Calculated properties

Task: estimate the r2SCAN result for Er4NiGa12 in Im-3m.
Answer: unscreened Drude plasma frequency ħω_p 3.49 eV, lowest bulk plasmon energy 14.64 eV, plasmonic quality factor −ε1/ε2 at 633 nm 0.16, solar-weighted absorptance of an optically thick sample 32 %, fraction of daylight transmitted by a 10-nm-thick film 13 % and average interband ε₂ between 800 and 2500 nm 65

Q: What does r2SCAN give for IrNi2V in P4/mmm?
A: The bulk modulus is 268 GPa.

Q: What does r²SCAN+rVV10 give for RbSbS2 in P-1?
A: The occupied S 3p band center relative to the valence band maximum is -1.83 eV.

Q: What does r2SCAN give for MgAg2 in Cmcm (no spin)?
A: The density is 7.54 g cm⁻³, the cohesive energy of the solid is 2.63 eV/atom and the D(EF) is 0.248 per eV per atom.